Calculated properties

Crystal & Space group & Case & Theory & Remark & Result \\
\hline
CuZn2WO6 & P1, no. 1 & - & r2SCAN+U & - & Neel temperature 8.9 K; TMF 13 K; Curie–Weiss temperature -5.2 K; energy span of the magnon dispersion 8.7 meV; maximum spin wave speed c_max 4.7 km/s; slowest magnon speed 0.72 km/s \\
CrPSe4 & P-1, no. 2 & - & HSE06 & - & computed lowest direct bandgap 1.69 eV \\
CsSm2Ag3Te5 & Cmcm, no. 63 & - & r2SCAN+rVV10 & - & average volume of cesium atoms by Bader partitioning 36.8 Å^3; average volume of silver atoms by Bader partitioning 23.1 Å^3; average volume of samarium atoms by Bader partitioning 19.8 Å^3; average volume of tellurium atoms by Bader partitioning 40.0 Å^3 \\
Pd29Tl7 & Pmm2 & - & r2SCAN & - & bulk modulus B 154 GPa \\
LaRhPdSb2 & P4/nmm, no. 129 & - & r2SCAN & - & g(EF) 0.40 per eV per atom \\
Ba3Zn4Si4 & Immm & - & r2SCAN & - & bare Drude plasma energy 2.35 eV; lowest unscreened intraband plasma energy over electric-field directions 1.21 eV; lowest plasmon excitation energy 11.43 eV; solar energy absorption of an opaque layer 54 %; visible light transmittance of a 10 nm film 24 %; width of the hyperbolic region 0.00 eV \\
LuInS3 & Cmc21, no. 36 & - & PET-OMAD-S+D3(BJ) (machine-learned potential) & - & min. optical phonon freq. at Γ (imag. as negative) 32.14 1/cm \\
Sr9Pb3N2 & P-3m1, no. 164 & - & r2SCAN & - & Fermi-level DOS projected onto Sr 4d orbitals (per eV per Sr atom) 0.30; Fermi-level DOS projected onto Pb 6s orbitals (per eV per Pb atom) 0.004; Fermi-level DOS projected onto Pb 6p orbitals (per eV per Pb atom) 1.10; Fermi-level DOS projected onto N 2p orbitals (per eV per N atom) 0.081 \\
monoclinic caesium hydrogen sulfate (001) surface & - & top layer H, then O & r2SCAN & - & surface relaxation Δz of the outer H atoms (relative to the slab center, outward positive) -0.67 Å \\
C13H19AlCl2N2 & C2/c & - & r2SCAN+rVV10 & - & formation energy -0.3 eV per atom \\
Zr5VRu4 & P4/mmm & - & r2SCAN & - & Fermi-level DOS projected onto Zr 4d orbitals (per eV per Zr atom) 0.31; Fermi-level DOS projected onto V 3d orbitals (per eV per V atom) 0.39; Fermi-level DOS projected onto Ru 4d orbitals (per eV per Ru atom) 0.18 \\
La4AgGeN & Cmcm, no. 63 & - & r2SCAN & - & nearest-neighbour bond length d(La–N) 2.54 Å; nearest-neighbour bond length d(La–Ag) 2.89 Å; nearest-neighbour bond length d(La–Ge) 3.05 Å \\
CdZnPb2Bi4 & I-4, no. 82 & - & MS0 & doubtful: it includes the strain energy of another functional's geometry & formation energy 0.1 eV per atom \\
a-Zr0.61Si0.29Y0.1O1.95 & - & - & r2SCAN with HSE06's shift & a learned potential made the glass & computed Tauc band gap 5.403 eV; n at 633 nm 1.949 \\
Bi2O2(SO4) & C2/c, no. 15 & - & r2SCAN & - & electron Fröhlich coupling constant 2.40; binding energy of the electron polaron 122 meV; polaron effective mass m*p (electron) 0.93 m_e; Fröhlich electron-phonon coupling parameter for holes 4.18; polaron binding energy for holes 219 meV; mean polar LO phonon energy 50 meV \\
Sc5Rh4Si10 & P4/mbm & - & r2SCAN & - & Si–Si nearest-neighbor distance 2.30 Å; nearest-neighbour bond length d(Rh–Si) 2.33 Å; nearest-neighbour bond length d(Sc–Si) 2.77 Å \\
C10H12CuN4O6 & P-1, no. 2 & - & r2SCAN+rVV10 & - & nearest-neighbour bond length d(O–H) 0.97 Å; nearest-neighbour bond length d(N–H) 1.02 Å; nearest-neighbour bond length d(C–H) 1.07 Å; nearest-neighbour bond length d(C–O) 1.23 Å; nearest-neighbour bond length d(C–N) 1.33 Å; nearest-neighbour bond length d(Cu–N) 1.96 Å \\
MnAg2Au8 & C2/m, no. 12 & - & r2SCAN & - & cell volume per atom 17 Å³ per atom \\
Sm2InTe & Cmcm, no. 63 & - & HSE06 & 4f levels left out & computed bandgap energy 0.0 eV \\
La6MoO12 & R-3, no. 148 & antisite molybdenum on the lanthanum sublattice & r2SCAN with HSE06 band edges & further charges may be stable & emission FWHM at 300 K for hole capture in charge state +2 0.63 eV \\
NbAsO4 & P-1, no. 2 & - & r2SCAN & - & single-crystal elastic constant C11 115 GPa; single-crystal elastic constant C12 25.7 GPa; single-crystal elastic constant C13 29.7 GPa; single-crystal elastic constant C22 129 GPa; single-crystal elastic constant C23 2.0 GPa; single-crystal elastic constant C33 68.2 GPa \\
Sc2V3Sb4 & P21/m, no. 11 & - & r2SCAN+rVV10 & - & cell volume per atom 22 Å³ per atom \\
HfTi2C2 & R-3m, no. 166 & - & r2SCAN & - & Fermi-level DOS projected onto Hf 5d orbitals (per eV per Hf atom) 0.26; Fermi-level DOS projected onto Ti 3d orbitals (per eV per Ti atom) 1.00; Fermi-level DOS projected onto C 2p orbitals (per eV per C atom) 0.083 \\
MnCr3O8 & Cmc21 & - & r2SCAN+U & - & mean Mn spin magnetic moment including the spin polarization it induces 3 Bohr magnetons \\